DFT results

r2SCAN+rVV10 gives a Ca(OH)2(0001)/Ni(111) stack (remark: an idealized interface; this method failed its lab check) an inverse interface capacitance 1/Ci (ions frozen) of 0.4 m²/F and an EOT adder in the frozen-ion approximation of 0.1 angstrom.